Calculated properties

In2GaF8 (C2/m, monoclinic) was studied in r2SCAN, where its reflectivity at 450 nm equals 2 %, its reflectivity at 550 nm equals 6 %, its reflectivity at 633 nm equals 32 % and its reflectivity at 650 nm equals 39 %.
Ta5Nb6Sb (Immm, orthorhombic) was studied in r2SCAN, where its reflectivity at 450 nm equals 47 %, its reflectivity at 550 nm equals 51 %, its reflectivity at 633 nm equals 58 % and its reflectivity at 650 nm equals 61 %.
Within r2SCAN, MgZn (Pm-3m) is found to have a reflectivity at 450 nm of 79 %, a reflectivity at 550 nm of 76 %, a reflectivity at 633 nm of 91 % and a reflectivity at 650 nm of 92 %.
Within r2SCAN, Ti5Al2Sn (I4/mmm, tetragonal) is found to have a reflectivity at 450 nm of 52 %, a reflectivity at 550 nm of 51 %, a reflectivity at 633 nm of 53 % and a reflectivity at 650 nm of 54 %.
Within r2SCAN, La3Ru2Cu2Ge4 (Immm, orthorhombic) is found to have a reflectivity at 450 nm of 42 %, a reflectivity at 550 nm of 46 %, a reflectivity at 633 nm of 48 % and a reflectivity at 650 nm of 47 %.
Nb3As2 (P4/m, tetragonal) was studied in r2SCAN, where its reflectivity at 450 nm equals 47 %, its reflectivity at 550 nm equals 52 %, its reflectivity at 633 nm equals 55 % and its reflectivity at 650 nm equals 55 %.
Within r2SCAN, AgZn6Ga (R-3) is found to have a reflectivity at 450 nm of 82 %, a reflectivity at 550 nm of 81 %, a reflectivity at 633 nm of 80 % and a reflectivity at 650 nm of 80 %.
LuNi4As2 (P42/mnm, tetragonal) was studied in r2SCAN, where its reflectivity at 450 nm equals 44 %, its reflectivity at 550 nm equals 46 %, its reflectivity at 633 nm equals 52 % and its reflectivity at 650 nm equals 52 %.
SrNi4Si6 (I-42m, tetragonal) was studied in r2SCAN, where its reflectivity at 450 nm equals 55 %, its reflectivity at 550 nm equals 54 %, its reflectivity at 633 nm equals 46 % and its reflectivity at 650 nm equals 44 %.
CaIr2Zn3 (P6/mmm, hexagonal) was studied in r2SCAN, where its reflectivity at 450 nm equals 43 %, its reflectivity at 550 nm equals 57 %, its reflectivity at 633 nm equals 66 % and its reflectivity at 650 nm equals 67 %.
Within r2SCAN+rVV10, Ta2NbTe6 (C2/m) is found to have a reflectivity at 450 nm of 36 %, a reflectivity at 550 nm of 38 %, a reflectivity at 633 nm of 39 % and a reflectivity at 650 nm of 39 %.
Sc4MgAgIn2 (R-3m, rhombohedral) was studied in r2SCAN, where its reflectivity at 450 nm equals 46 %, its reflectivity at 550 nm equals 51 %, its reflectivity at 633 nm equals 54 % and its reflectivity at 650 nm equals 54 %.
Within r2SCAN, La2MgPt3Ge4 (P-4m2) is found to have a reflectivity at 450 nm of 43 %, a reflectivity at 550 nm of 44 %, a reflectivity at 633 nm of 43 % and a reflectivity at 650 nm of 44 %.
Within r2SCAN, Ba3Au2In3 (Cmcm, orthorhombic) is found to have a reflectivity at 450 nm of 46 %, a reflectivity at 550 nm of 44 %, a reflectivity at 633 nm of 47 % and a reflectivity at 650 nm of 46 %.
Nb2RhPt (P4/mmm, tetragonal) was studied in r2SCAN, where its reflectivity at 450 nm equals 59 %, its reflectivity at 550 nm equals 64 %, its reflectivity at 633 nm equals 63 % and its reflectivity at 650 nm equals 63 %.
Nb2Te3 (P21/m) was studied in r2SCAN, where its reflectivity at 450 nm equals 41 %, its reflectivity at 550 nm equals 41 %, its reflectivity at 633 nm equals 41 % and its reflectivity at 650 nm equals 41 %.